Formula  Space group  Functional  Result
A-site-ordered perovskite Cr₄Cu₃BiO₁₂  -  r2SCAN+U  mean Bader charge (Bi) 2.04 e; mean Bader charge (Cu) 1.20 e; mean Bader charge (Cr) 2.03 e; mean Bader charge (O) -1.15 e
AuMn₅Cl₁₂  No. 12  r2SCAN+U+rVV10  mean Bader charge (Mn) 1.45 e; mean Bader charge (Au) 0.71 e; mean Bader charge (Cl) -0.66 e
ZnW2O6  Cc  r2SCAN+U  mean Bader charge (Zn) 1.37 e; mean Bader charge (W) 2.91 e; mean Bader charge (O) -1.20 e
Ni₂CoW  No. 63  DFT-r2SCAN  mean Bader charge (W) 0.80 e; mean Bader charge (Co) -0.20 e; mean Bader charge (Ni) -0.30 e
Cu₉Sc₂Y  No. 166  DFT-r2SCAN  mean Bader charge (Y) 1.72 e; mean Bader charge (Sc) 1.52 e; mean Bader charge (Cu) -0.53 e
Ti₂RbCl₈  No. 2  r2SCAN+U+rVV10  mean Bader charge (Rb) 0.89 e; mean Bader charge (Ti) 1.98 e; mean Bader charge (Cl) -0.61 e
Ga₂MnTe₃S  No. 1  r2SCAN+rVV10  mean Bader charge (Mn) 1.03 e; mean Bader charge (Ga) 0.84 e; mean Bader charge (Te) -0.58 e; mean Bader charge (S) -0.98 e
Cs3CuBr5  I422  r2SCAN+U+rVV10  mean Bader charge (Cs) 0.84 e; mean Bader charge (Cu) 0.80 e; mean Bader charge (Br) -0.67 e
CuCaAs  No. 194  DFT-r2SCAN  mean Bader charge (Ca) 1.44 e; mean Bader charge (Cu) -0.14 e; mean Bader charge (As) -1.30 e
SnInFe₃S₂  No. 166  DFT-r2SCAN  mean Bader charge (Fe) 0.37 e; mean Bader charge (In) 0.49 e; mean Bader charge (Sn) 0.27 e; mean Bader charge (S) -0.93 e
BaOs2P2  I4/mmm  DFT-r2SCAN  mean Bader charge (Ba) 1.35 e; mean Bader charge (Os) -0.21 e; mean Bader charge (P) -0.46 e
Ni₇P₆O₂₄  No. 12  r2SCAN+U  mean Bader charge (Ni) 1.49 e; mean Bader charge (P) 3.86 e; mean Bader charge (O) -1.40 e
AgPd₅As₂  No. 71  DFT-r2SCAN  mean Bader charge (Pd) -0.09 e; mean Bader charge (Ag) 0.07 e; mean Bader charge (As) 0.18 e
Mn₁₂Yb₂P₇  No. 174  DFT-r2SCAN  mean Bader charge (Yb) 1.42 e; mean Bader charge (Mn) 0.60 e; mean Bader charge (P) -1.44 e
Mn₂RaO₃  No. 71  r2SCAN+U  mean Bader charge (Ra) 1.54 e; mean Bader charge (Mn) 1.43 e; mean Bader charge (O) -1.47 e
Rb₅SiAs₃  No. 62  r2SCAN+rVV10  mean Bader charge (Rb) 0.73 e; mean Bader charge (Si) 1.01 e; mean Bader charge (As) -1.56 e
La₂I₅  No. 11  r2SCAN+rVV10  mean Bader charge (La) 1.66 e; mean Bader charge (I) -0.66 e
Sr2Ta5O9  P4/mmm  DFT-r2SCAN  mean Bader charge (Sr) 1.65 e; mean Bader charge (Ta) 1.81 e; mean Bader charge (O) -1.37 e
potassium hexachlorohafnate  No. 14  r2SCAN+rVV10  mean Bader charge (K) 0.88 e; mean Bader charge (Hf) 2.49 e; mean Bader charge (Cl) -0.71 e
In₄Ag₁₅Sb  No. 123  DFT-r2SCAN  mean Bader charge (Ag) -0.11 e; mean Bader charge (In) 0.44 e; mean Bader charge (Sb) -0.05 e
Na8Si7O18  R-3m  DFT-r2SCAN  mean Bader charge (Na) 0.88 e; mean Bader charge (Si) 3.33 e; mean Bader charge (O) -1.69 e
SnGa₃LaS₇  No. 14  DFT-r2SCAN  mean Bader charge (La) 2.02 e; mean Bader charge (Ga) 1.33 e; mean Bader charge (Sn) 1.13 e; mean Bader charge (S) -1.02 e
Sb4As3Se  Pm  r2SCAN+rVV10  mean Bader charge (Sb) 0.50 e; mean Bader charge (As) -0.47 e; mean Bader charge (Se) -0.60 e
LiCaAs  Pnma  DFT-r2SCAN  mean Bader charge (Li) 0.85 e; mean Bader charge (Ca) 1.40 e; mean Bader charge (As) -2.25 e
Sn₂ZnHf₆  No. 189  DFT-r2SCAN  mean Bader charge (Hf) 0.93 e; mean Bader charge (Zn) -1.93 e; mean Bader charge (Sn) -1.81 e
Zn₂Ir₇La₃  No. 166  DFT-r2SCAN  mean Bader charge (La) 1.55 e; mean Bader charge (Ir) -0.76 e; mean Bader charge (Zn) 0.34 e
NiMg₁₄Y  No. 38  DFT-r2SCAN  mean Bader charge (Y) 1.08 e; mean Bader charge (Ni) -4.31 e
V5Cu  Cmmm  DFT-r2SCAN  mean Bader charge (V) 0.21 e; mean Bader charge (Cu) -1.03 e
Mn₂DySi₂  No. 139  DFT-r2SCAN  mean Bader charge (Dy) 1.57 e; mean Bader charge (Mn) 0.14 e; mean Bader charge (Si) -0.93 e
Pt₈DyP₂  No. 12  DFT-r2SCAN  mean Bader charge (Dy) 1.88 e; mean Bader charge (Pt) -0.34 e; mean Bader charge (P) 0.41 e
CrTiP  No. 189  DFT-r2SCAN  mean Bader charge (Ti) 1.37 e; mean Bader charge (Cr) 0.32 e; mean Bader charge (P) -1.69 e
C₈H₁₀Cl₂MnN₄O₂  No. 15  r2SCAN+rVV10  mean Bader charge (Mn) 1.47 e; mean Bader charge (C) 0.59 e; mean Bader charge (O) -1.22 e; mean Bader charge (N) -1.34 e; mean Bader charge (H) 0.31 e; mean Bader charge (Cl) -0.75 e